Simulation summary

[HSE] AlGa2CuIr2Ti3 in Amm2, orthorhombic: cell volume V (Z = 2) = 264.5 Å³, volume per atom = 14.70 Å³
[r²SCAN] Ru2RaXe5F22 in Fmmm, orthorhombic: volume of the conventional unit cell = 2345 Å³, number of formula units Z = 4, volume per atom = 19.54 Å³
[vdW-DF2] CuTaHf in P4/nmm, tetragonal: volume of the conventional unit cell = 112.4 Å³, number of atoms in the cell = 6
[r²SCAN] KPt2IrS6 in C2/m: volume of the unit cell (20 atoms) = 494.4 Å³
[DFT-LDA] SnPbF2I2 in P4mm, tetragonal: unit cell volume = 145.4 Å³, number of formula units Z = 1
[DFT-LDA] PbCo5 in Cmmm, orthorhombic: cell volume (12 atoms) = 141.8 Å³
[DFT-LDA] zinc-blende CdS in F-43m: volume of the conventional unit cell = 189.2 Å³, number of atoms in the cell = 8
[GGA-PBEsol] Zn2BaSb2 in Pnma, orthorhombic: unit cell volume = 536.4 Å³, number of formula units Z = 4
[r²SCAN] VLuS4 in C2/c, monoclinic: volume of the conventional unit cell = 469.1 Å³, number of formula units Z = 4
[r²SCAN] SnSi10N12 in I-43m, cubic: cell volume (Z = 2) = 551.1 Å³
[GGA-PBEsol] NiCdRbCsF6 in F-43m, cubic (remark: not the ground state): unit cell volume (Z = 4) = 618.1 Å³
[r²SCAN] K3N2O2(N3) in P-1: cell volume = 170.8 Å³, number of atoms in the cell = 10
[r²SCAN] CoYSi in Pnma, orthorhombic: conventional cell volume = 201.5 Å³, number of atoms in the cell = 12
[MACE-MPA-0 (machine-learned potential)] Cd3Se4 in C2/m: cell volume V = 375.4 Å³, number of atoms in the cell = 14
[HSE] HgZn3S2Te2 in P3m1: volume of the conventional unit cell = 206.3 Å³, number of formula units Z = 1, volume per atom = 25.78 Å³
[GGA-PBEsol] Tl2SrBa2AsP3 in Cm, monoclinic: conventional cell volume (Z = 2) = 502.4 Å³, volume per atom = 27.91 Å³
[MS0] PtCdAg2 in P4mm: unit-cell volume (4 atoms) = 67.39 Å³
[GGA-PBE] tetragonal SnK2Br6: volume of the unit cell = 639.8 Å³, number of formula units Z = 2, volume per atom = 35.54 Å³
[MACE-MPA-0 (machine-learned potential)] Nb5Se4 in I4/m, tetragonal: cell volume V (Z = 2) = 341.9 Å³
[r²SCAN] YPaO4 in I41/amd: unit cell volume = 308.9 Å³, number of atoms in the cell = 24
[GGA-PBEsol] V4NbZr in F-43m, cubic: cell volume V = 367.0 Å³, number of formula units Z = 4
[vdW-DF2] palmierite-type Nb2Ba3O8: volume of the conventional unit cell (hexagonal axes) = 726.6 Å³, number of formula units Z = 3
[Stillinger-Weber (force field)] HgZnS2 in P3m1, trigonal: volume of the conventional unit cell = 89.25 Å³, number of atoms in the cell = 4
[r²SCAN] Cs2O in P6_3/mmc, hexagonal: cell volume V = 184.6 Å³, number of formula units Z = 2
[r²SCAN+rVV10] Ho2O2S in P-3m1, trigonal: conventional cell volume = 79.45 Å³, number of formula units Z = 1, volume per atom = 15.89 Å³
[r²SCAN] K5AtO6 in C2/m, monoclinic: unit cell volume (Z = 2) = 430.8 Å³, volume per atom = 17.95 Å³
[DFT-LDA] fluorite-type SiO2: cell volume (Z = 4) = 92.59 Å³
[PET-OMat-S (machine-learned potential)] ZnCs2S2 in Ibam, orthorhombic: conventional cell volume (Z = 4) = 668.5 Å³
[GGA-PBEsol] MgHf5 in P-62m: unit cell volume (6 atoms) = 127.9 Å³
[rMS-RPBEl] CsNO2 in P3_121, trigonal: conventional cell volume (12 atoms) = 292.4 Å³
[PET-OMat-S (machine-learned potential)] Cd3Be2Se2Te3 in R3m, rhombohedral: cell volume (hexagonal axes) = 846.9 Å³, number of atoms in the cell = 30
[r²SCAN] Ga2BaSi2O8 in C2/c, monoclinic: unit cell volume = 1536 Å³, number of formula units Z = 8